Computed values

[rVV10] C2H3AuClN (P21/m), pressure: 0.5 GPa: calculated minimum vertical band gap = 3.310 eV
[r2SCAN] Cu4YCa (Immm): formation energy = -0.14 eV per atom
[r2SCAN+rVV10 shifted to the HSE06 gap] MnCsP (P4/nmm): refractive index in the long-wavelength limit = 2.78, high-frequency dielectric constant = 7.72, n(589 nm) = 3.29, optical anisotropy Δn in the long-wavelength limit = 0.234, birefringence at 589 nm = 0.268, threshold energy for direct absorption of 1 per micrometer = 1.60 eV
[HSE06] amorphous ZrO2, zirconium-site thallium (Tl(Zr)) (remark: this method missed its lab check; a learned potential made the glass): std. dev. over sites, vertical level vs. VBM, 0 → -1 = 0.43 eV, std. dev. over sites, vertical level vs. VBM, -1 → 0 = 0.11 eV, std. dev. over sites, vertical level vs. VBM, -1 → -2 = 0.30 eV, std. dev. over sites, vertical level vs. VBM, -2 → -1 = 0.72 eV, std. dev. over sites, vertical level vs. VBM, -2 → -3 = 0.67 eV, std. dev. over sites, vertical level vs. VBM, -3 → -2 = 0.40 eV